YAcNpO$_{6}$ [No. 163] | r2SCAN+U | magnetisation: 0.078 T
Cu2MgSnS4 [I-42m], Cu on Mg's site, in the growth that favours it most | r2SCAN with HSE06 band edges | formation energy with Fermi level at valence band top (charge -1): 0.94 eV
Co$_{2}$P$_{2}$O$_{7}$ (cobalt pyrophosphate) [No. 14] | HSE (remark: not the ground state) | largest spin moment on one atom: 2.706 μB
KSi2P3 [C2/c], interstitial K | DD-RSH-CAM | transition level above valence band (+1/0): 1.86 eV | transition level below conduction band (+1/0): 0.04 eV
Au$_{6}$In$_{5}$Bi [No. 155], under uniaxial strain of +1.5% in the [1$\bar{1}$00] direction | r²SCAN | volume: 23 Å³/atom
Li$_{3}$YSc$_{2}$S$_{3}$Te$_{3}$ [No. 157] | HSE | computed band gap: 2.0 eV
rutile germania [No. 136] | r2SCAN, of the electrons alone, at long wavelengths | birefringence: 0.082 | refractive index: 2.008; vs observed: refractive index 2.016 (crystalline, 6-coordinated Ge, at 589 nm, mean over crystal directions if anisotropic); GeO2 (hexagonal, P3121): size of the birefringence 0.04
SrCu$_{5}$In$_{2}$ [No. 71] | r²SCAN | width of hyperbolic range: 0.00 eV | mean interband ε2 from 800 to 2500 nm: 46
LuYV$_{2}$O$_{8}$ [No. 119] | r²SCAN | formation energy: -3.3 eV/atom
NH4AlGeO4 [I-4] | r²SCAN | shear modulus: 30 GPa | Young's modulus: 78 GPa
Hf$_{3}$Zr$_{2}$In$_{3}$ [No. 71] | r²SCAN | bulk modulus: 106 GPa
Ga$_{2}$Al$_{5}$As$_{2}$Sb$_{5}$ [No. 160], under uniaxial strain of -1.2% in the [0001] direction | r²SCAN | energy relative to the unstrained cell: 1.365 meV/atom | uniaxial stress, positive in tension: -1.331 GPa
CaFe$_{2}$Al$_{9}$ [No. 191] | r²SCAN | reflectance (450 nm): 58 % | reflectance (550 nm): 59 % | reflectance (633 nm): 58 % | reflectance (650 nm): 57 %
Ti$_{2}$SiN [No. 194] | r²SCAN | bulk modulus: 194 GPa
LiSrIrH$_{6}$ [No. 216] | HSE06+BSE | refractive index at 589 nm with excitons: 2.168
Zr$_{6}$PdP$_{2}$ [No. 189] | r²SCAN | width of hyperbolic range: 0.00 eV | mean interband ε2 from 800 to 2500 nm: 39
Mg$_{0.891}$Pb$_{0.109}$S [No. 225], random alloy | r2SCAN+rVV10 | formation energy: -1.5 eV/atom
(102)-oriented SrSnF$_{4}$ surface [No. 129], outermost layer F, subsurface F and F | r2SCAN+rVV10 | outer atoms move out from slab middle (F): -0.24 Å
RuMo2Se4 [P-1], As on Se's site, site 2i at 0.12 0.28 0.88, in the growth that favours it most | r2SCAN with HSE06 band edges | formation energy with Fermi level in mid gap: 0.66 eV
Ba$_{4}$PdSn [No. 15] | r²SCAN | magnetisation: 0.021 T | spin polarisation at Fermi level: -18 %
La2MgCu3Ge4 [P-4m2] | r²SCAN | elastic constant (C11): 143 GPa | elastic constant (C12): 52.7 GPa | elastic constant (C13): 70.0 GPa | elastic constant (C33): 128 GPa | elastic constant (C44): 63.7 GPa | elastic constant (C66): 50.1 GPa
Y$_{2}$Cu$_{3}$Zn$_{4}$ [No. 69] | r²SCAN | volume: 17 Å³/atom
BaPb [Cmcm] | r²SCAN | permittivity at 633 nm (ε1): 7.9 | permittivity at 633 nm (ε2): 16
BaRu2Ge2 [Fddd], at 6 GPa | r²SCAN | volume: 20 Å³/atom